DFT results

Within rVV10, VPtS2Se2 in P3m1 is found to have a total magnetic moment per atom of 0.2 μ_B/atom. Within BEEF-vdW, Ni5V in P-62m, no. 189 is found to have a heat of formation of -0.1 eV per atom.